Simulation summary

## Sc10Ga3Ge3 (P-62m)
r2SCAN meta-GGA results
electronic density of states at the Fermi level N(E_F): 0.48 per eV per atom

## Ga1 Mg2 Ru2 (P4/mbm, No. 127)
r2SCAN meta-GGA results
electronic density of states at the Fermi level N(E_F): 0.56 per eV per atom